BiGaTe (Cm); r²SCAN and r²SCAN+rVV10; largest Pockels coefficient 6.42 pm/V; largest n3r 168 pm/V; largest n3r over the permittivity along the field 17.7 pm/V